Crystal, Symmetry, Functional, Result
Sb1 Se2, C2/c, PET-OMat-S+D3(BJ) (machine-learned potential), volume of the conventional unit cell (Z = 8) 653.0 Å³
Ca2 Cl5 Rb1, Immm, PBEsol, volume of the conventional unit cell 420.9 Å³; number of formula units Z 2
tetradymite-type Bi2Te2Se, R-3m, rev-vdW-DF2, "volume of the conventional unit cell (hexagonal axes, 15 atoms) 493.9 Å³; volume per atom 32.93 Å³"
Ge3 S4 Sn1, C2/m, PBEsol, volume of the conventional unit cell 322.3 Å³; number of atoms in the cell 16
Al1 Cu1, Cmcm, N12, volume of the conventional unit cell 108.2 Å³; number of formula units Z 4; volume per atom 13.52 Å³
Au1 Co1 F3, R-3c, PBE+U, volume of the conventional unit cell (hexagonal axes) 401.1 Å³; number of atoms in the cell 30
Al2Ga3P5, I-4m2, PBE, volume of the conventional unit cell (20 atoms) 418.0 Å³
Cs1 Li1 Pt1, P6_3/mmc, r2SCAN, volume of the conventional unit cell 172.4 Å³; number of atoms in the cell 6; volume per atom 28.73 Å³
TiSnO3, P42/n, r2SCAN+U, volume of the conventional unit cell (Z = 8) 587.6 Å³
Au1 Cl6 K2 Sc1, Fm-3m, PBEsol, volume of the conventional unit cell 1067 Å³; number of formula units Z 4
Ge9 Si2 Sn1, P3m1, GFN1-xTB (tight binding), volume of the conventional unit cell 293.9 Å³; number of formula units Z 1
N2 Nb1 V1, Pmm2, PBEsol, volume of the conventional unit cell 153.0 Å³; number of formula units Z 4; volume per atom 9.563 Å³
Ca8 Cu1 Rh2, Cm, r2SCAN, volume of the conventional unit cell 659.6 Å³; number of formula units Z 2
Al4 Co1 Ge2 Y2, I4/mmm, r2SCAN, volume of the conventional unit cell (18 atoms) 328.3 Å³
CsYMgTe3, Cmcm, r2SCAN, volume of the conventional unit cell 922.3 Å³; number of atoms in the cell 24
Ba2 N3 Nb1, C2/c, r2SCAN, volume of the conventional unit cell (48 atoms) 968.2 Å³
eitelite Na2MgC2O6, -, LDA, "volume of the conventional unit cell (hexagonal axes, Z = 3) 330.6 Å³"
BiNbO4, Pmn21, SevenNet-0 (machine-learned potential), volume of the conventional unit cell 177.4 Å³; number of formula units Z 2
Cs1 In1 Te2, Ama2, PBEsol, volume of the conventional unit cell 777.5 Å³; number of atoms in the cell 16
In4BSb5, Imm2, PET-OMAD-S (machine-learned potential), volume of the conventional unit cell 609.7 Å³; number of atoms in the cell 20
Ca2 Ge1, P6_3/mmc, SevenNet-0 (machine-learned potential), volume of the conventional unit cell 163.2 Å³; number of atoms in the cell 6
O4 Rb3 Tc1, I-42m, HSE06, volume of the conventional unit cell 346.5 Å³; number of formula units Z 2
half-Heusler ZrPtSn, -, PBE, volume of the conventional unit cell (12 atoms) 262.3 Å³; volume per atom 21.86 Å³
Ni1 Si1 Ta1, F-43m, PBEsol, volume of the conventional unit cell (12 atoms) 176.6 Å³